Ti2AlSb3 in P-4m2 by r2SCAN meta-GGA → unit cell volume 122.3 Å³, number of formula units Z 1
rock salt BaS in Fm-3m, #225 by AM05 → unit cell volume 257.9 Å³, number of atoms in the cell 8
In2B2N2SbAs in Cm, #8 by PET-OMat-S (machine-learned potential) → unit cell volume (16 atoms) 264.4 Å³
ScInTe2 in P6_3/mmc, #194 by HSE03 → unit cell volume (8 atoms) 247.6 Å³, volume per atom 30.94 Å³
WFePt2 in I4/mmm, #139 by EAM (force field) → unit cell volume (Z = 2) 116.1 Å³
LuN in F-43m, #216 by DFT (PBEsol) → unit cell volume (8 atoms) 130.5 Å³, volume per atom 16.31 Å³
Li3BO3 in P2_1/c, #14 by DFT-LDA → unit cell volume 228.8 Å³, number of atoms in the cell 28
MgNb2O6 in Pbcn, #60 by BLYP → unit cell volume (36 atoms) 431.6 Å³
ZnTe in F-43m, #216 by PET-OMat-S (machine-learned potential) → unit cell volume 236.3 Å³, number of formula units Z 4
CoBC4N4 in C2/c, #15 by r2SCAN meta-GGA → unit cell volume 518.0 Å³, number of atoms in the cell 40, volume per atom 12.95 Å³
HfNb3Si2C6 in P3m1 by PET-MAD-S 1.6 (machine-learned potential) → unit cell volume (Z = 1) 158.2 Å³
KTlHgCl4 in P2_1/m, #11 by r²SCAN+rVV10 → unit cell volume 416.1 Å³, number of atoms in the cell 14, volume per atom 29.72 Å³
ScSnSbTe4 in Cm by r²SCAN+rVV10 → unit cell volume (14 atoms) 441.1 Å³
AgInS2 in Pna2_1, #33 by r²SCAN+rVV10 → unit cell volume 388.3 Å³, number of atoms in the cell 16
K2TaNbO6 in R3m, #160 by PET-OMat-S (machine-learned potential) → unit cell volume (hexagonal axes) 401.1 Å³, number of formula units Z 3
CsFe3W2O11 in P321, #150 by r²SCAN+U → unit cell volume 279.6 Å³, number of atoms in the cell 17, volume per atom 16.45 Å³
Ba2WS5 in P2_1/c, #14 by r²SCAN+rVV10 → unit cell volume (Z = 4) 927.4 Å³
ScTi7 in P-6m2, #187 by r2SCAN meta-GGA → unit cell volume (Z = 1) 144.2 Å³
Fe6NiPtN2 in I4/mmm by r2SCAN meta-GGA → unit cell volume (Z = 2) 222.5 Å³
InN in F-43m, #216 by LAK → unit cell volume 130.0 Å³, number of formula units Z 4
SrLuCo4Ge4 in Cmmm, #65 by PET-OMat-S (machine-learned potential) → unit cell volume (20 atoms) 328.1 Å³
YSc3AlN5 in Imm2, #44 by SevenNet-l3i5 (machine-learned potential) → unit cell volume (20 atoms) 234.4 Å³
MgCdZnO3 in P3m1, #156 by SevenNet-l3i5 (machine-learned potential) → unit cell volume (Z = 1) 66.51 Å³, volume per atom 11.08 Å³
TiVNi in Cmcm, #63 by r2SCAN meta-GGA → unit cell volume (24 atoms) 325.4 Å³